Within r²SCAN+rVV10, CsRbSiTeSe2 (space group C2/m) is found to have a nearest neighbours (Si–Se) of 2.22 Å, a nearest neighbours (Si–Te) of 2.46 Å, a nearest neighbours (Rb–Se) of 3.41 Å and a nearest neighbours (Cs–Se) of 3.61 Å.
Mg4Sn5 (space group I4/mmm) was studied in r2SCAN, where its nearest neighbours (Sn–Sn) equals 3.15 Å and its nearest neighbours (Mg–Sn) equals 3.24 Å.
Within r²SCAN+rVV10, Pd2TeSe6 (space group P-31m) is found to have a nearest neighbours (Pd–Se) of 2.56 Å and a nearest neighbours (Te–Se) of 2.78 Å.
Within r2SCAN, tungsten nickel germanide (WNi9Ge2) (space group P4/mmm) is found to have a nearest neighbours (Ni–Ge) of 2.47 Å, a nearest neighbours (Ni–Ni) of 2.51 Å and a nearest neighbours (W–Ni) of 2.52 Å.
Within r2SCAN, the Sr-Ti-Ta-Ir compound SrTiTaIr2 (space group I-4m2) is found to have a nearest neighbours (Ta–Ir) of 2.58 Å, a nearest neighbours (Ti–Ir) of 2.58 Å and a nearest neighbours (Sr–Ir) of 3.39 Å.
NaPdPb (space group Fmmm) was studied in r2SCAN, where its nearest neighbours (Pd–Pb) equals 2.83 Å and its nearest neighbours (Na–Pd) equals 3.03 Å.
Within r2SCAN, Hg3Se2F2 (space group I2_13) is found to have a nearest neighbours (Hg–Se) of 2.51 Å and a nearest neighbours (Hg–F) of 2.58 Å.
the Cs-Ca-Eu-Bi compound Cs2CaEuBi2 (space group P-4m2) was studied in r²SCAN+rVV10, where its nearest neighbours (Ca–Bi) equals 3.27 Å, its nearest neighbours (Eu–Bi) equals 3.27 Å and its nearest neighbours (Cs–Bi) equals 3.92 Å.
lanthanum gallium silicide (La3Ga2Si) (space group Pnma) was studied in r2SCAN, where its nearest neighbours (Ga–Si) equals 2.55 Å, its nearest neighbours (La–Si) equals 3.10 Å and its nearest neighbours (La–Ga) equals 3.17 Å.
thallium indium uranium selenide (Tl3InU2Se6) (space group C2/m) was studied in r²SCAN+rVV10, where its nearest neighbours (In–Se) equals 2.85 Å, its nearest neighbours (U–Se) equals 2.89 Å and its nearest neighbours (Tl–Se) equals 3.25 Å.
Within r²SCAN+U, strontium niobium vanadium oxide (SrNbV2O8) (space group P-3m1) is found to have a nearest neighbours (V–O) of 1.64 Å, a nearest neighbours (Nb–O) of 1.99 Å and a nearest neighbours (Sr–O) of 2.66 Å.
Within r²SCAN+rVV10, platinum ditelluride (space group R-3m) is found to have a nearest neighbours (Pt–Te) of 2.69 Å.
Within r²SCAN+rVV10, antimony telluride (space group C2/m) is found to have a nearest neighbours (Sb–Te) of 2.85 Å.
gold tin antimonide (Au5Sn4Sb) (space group R-3m) was studied in r2SCAN, where its nearest neighbours (Au–Sn) equals 2.84 Å and its nearest neighbours (Au–Sb) equals 2.85 Å.
Rb2Cr2GeSe6 (space group C2/m) was studied in r²SCAN+rVV10, where its nearest neighbours (Cr–Se) equals 2.54 Å, its nearest neighbours (Ge–Se) equals 2.56 Å and its nearest neighbours (Rb–Se) equals 3.37 Å.
ordered LaGe1.5Si0.5 (space group Fmmm) was studied in r2SCAN, where its nearest neighbours (Ge–Si) equals 2.42 Å and its nearest neighbours (La–Ge) equals 3.20 Å.